- cubic MnV2O4 (Fd-3m): r²SCAN volume of the conventional unit cell 607.6 Å³, number of atoms in the cell 56
- cubic ScMg2Zn (F-43m): r²SCAN volume of the conventional unit cell 313.3 Å³, number of formula units Z 4
- Zn2Ge2AsP3 (C2): BLYP volume of the conventional unit cell 367.0 Å³, number of formula units Z 2
- tetragonal Pb3Si11 (I-4m2): r²SCAN volume of the conventional unit cell 663.8 Å³, number of atoms in the cell 28
- orthorhombic TaNb3Pt4 (Fmm2): r²SCAN volume of the conventional unit cell 518.8 Å³, number of formula units Z 4, volume per atom 16.21 Å³
- Cu3Au-type ZrPt3: PET-OMAD-S (machine-learned potential) volume of the conventional unit cell 63.74 Å³, number of formula units Z 1
- NiRh2Cu (I-4m2): r²SCAN volume of the conventional unit cell (8 atoms) 99.52 Å³
- Ag2InGaGeO6 (C2): B3LYP volume of the conventional unit cell 311.5 Å³, number of atoms in the cell 22
- Ca2PtGeP4 (P1): r²SCAN volume of the conventional unit cell 1009 Å³, number of formula units Z 6, volume per atom 21.03 Å³
- rhombohedral Pb4ZnS3Se2 (R3m): MS-B86bl volume of the conventional unit cell (hexagonal axes, 30 atoms) 790.0 Å³, volume per atom 26.33 Å³
- rhombohedral HfZrNi2Sn2 (R3m): SCAN volume of the conventional unit cell (hexagonal axes) 334.1 Å³, number of formula units Z 3, volume per atom 18.56 Å³
- orthorhombic InAgO (Cmme): GGA-PBE volume of the conventional unit cell (Z = 4) 248.9 Å³, volume per atom 20.74 Å³
- tetragonal MoZnAl2 (I-4m2): mBEEF volume of the conventional unit cell (8 atoms) 114.4 Å³
- rhombohedral Al6O (R-3m): r²SCAN volume of the conventional unit cell (hexagonal axes, 42 atoms) 901.2 Å³
- hexagonal CsCoCl3 (P63/mmc): PET-OMat-S (machine-learned potential) volume of the conventional unit cell (10 atoms) 284.6 Å³, volume per atom 28.46 Å³
- rhombohedral Lu2CoNi3 (R-3m): r²SCAN+rVV10 volume of the conventional unit cell (hexagonal axes, Z = 3) 259.3 Å³
- orthorhombic BaSnO3 (Imma): GGA-PBE volume of the conventional unit cell (20 atoms) 291.9 Å³, volume per atom 14.59 Å³
- orthorhombic Y2PtCu (Amm2): LDA volume of the conventional unit cell 163.9 Å³, number of formula units Z 2
- tetragonal Li2Al3 (I41/amd): r²SCAN volume of the conventional unit cell 364.4 Å³, number of formula units Z 4
- trigonal MnCoAs2 (P-3m1): r²SCAN volume of the conventional unit cell 61.76 Å³, number of formula units Z 1
- monoclinic HfPdNi2Si4 (Pm): SevenNet-l3i5 (machine-learned potential) volume of the conventional unit cell (Z = 1) 112.1 Å³, volume per atom 14.02 Å³
- orthorhombic Ag5SbS4Cl2 (Amm2): r²SCAN volume of the conventional unit cell 553.7 Å³, number of atoms in the cell 24
- LiLuMgTe3 (R3m): r²SCAN+rVV10 volume of the conventional unit cell (hexagonal axes) 527.9 Å³, number of atoms in the cell 18, volume per atom 29.33 Å³
- tetragonal CuAuGe (P4/nmm): r²SCAN volume of the conventional unit cell (Z = 2) 95.76 Å³